Simulation summary

r²SCAN+rVV10 gives the La-Mg-Bi compound LaMgBi3 (space group Pbcm, orthorhombic) a conventional cell volume of 600.0 Å³ and a number of formula units Z of 4.